Calculated properties

Lu5O12Y3 (I2_12_12_1); r²SCAN; c-axis electron effective mass: 0.49 m0; me*[100]: 0.50 m0; electron mass parallel to the b-axis: 0.50 m0
Pb2Se3Sr (Immm); r2SCAN+rVV10; electron mass parallel to the b-axis: 0.12 m0; me*[100]: 0.57 m0; c-axis electron effective mass: 0.60 m0
BaMg2O8P2 (R-3); r²SCAN; electron mass m* in the basal (ab) plane: 0.45 m0; c-axis electron effective mass: 0.45 m0
Ca3O8Ta2 (Cmce); r²SCAN; me*[100]: 0.50 m0; electron mass parallel to the b-axis: 0.53 m0; c-axis electron effective mass: 0.61 m0
ordered KBa0.5Ca0.5Sb (Pmc2_1); r2SCAN+rVV10; me*[100]: 0.31 m0; c-axis electron effective mass: 0.32 m0; electron mass parallel to the b-axis: 0.71 m0
Ge2NpO8Rb3 (C2/m); r²SCAN; electron mass parallel to the b-axis: 8.6 m0; me* (3° from a*): 26 m0
KO4Re (I4_1/a); r²SCAN; electron mass m* in the basal (ab) plane: 2.9 m0; c-axis electron effective mass: 6.0 m0
InTi4Te8 (R3m); r2SCAN+rVV10; electron mass m* in the basal (ab) plane: 0.88 m0; c-axis electron effective mass: 1.5 m0
AlCrLi4O6 (C2); r2SCAN+U; me* (3° from [100]): 4.6 m0; electron mass parallel to the b-axis: 10 m0; conduction-band effective mass at 3° from the normal to the (001) plane: 13 m0
ordered Hg0.5Cd0.5Se (Pmn2_1); r2SCAN+rVV10; me*[100]: 0.031 m0; electron mass parallel to the b-axis: 0.035 m0; c-axis electron effective mass: 0.039 m0
O8Rb4TlY3 (R-3m); r²SCAN; electron mass m* in the basal (ab) plane: 0.34 m0; c-axis electron effective mass: 0.61 m0
AuO2Y (P6_3/mmc); r²SCAN; electron mass m* in the basal (ab) plane: 0.40 m0; c-axis electron effective mass: 0.87 m0
C2ClCsN2Ni (I4/mmm); r²SCAN; electron mass m* in the basal (ab) plane: 28 m0; c-axis electron effective mass: 3.4 m0
Bi2MnFeO6 (P1); r2SCAN+U; electron effective mass along [110]: 1.0 m0; conduction-band effective mass at 2° from the normal to the (001) plane: 10 m0; electron m* at 2° relative to [1−10]: 12 m0
Ag2Cr2O6Pd (C2/m); r2SCAN+U; effective electron mass at 10° to the c direction: 0.81 m0; electron mass parallel to the b-axis: 1.7 m0; me* (10° from a*): 1.8 m0
AcAgO6Se2 (R-3); r²SCAN; electron mass m* in the basal (ab) plane: 2.0 m0; c-axis electron effective mass: 8.3 m0